First-principles data

We ran PBEsol on ScZrP$_{2}$ [R$\bar{3}$m] and found that its compression modulus is 125 GPa.